HSE06 gives the (112̄0) Cr3 N1 surface (#182) (6.9 Å film) a calculated E_gap of 0.00 eV.
r²SCAN+U gives Ni2 O6 Sb1 Sc1 (#146) a calculated E_gap of 3.47 eV.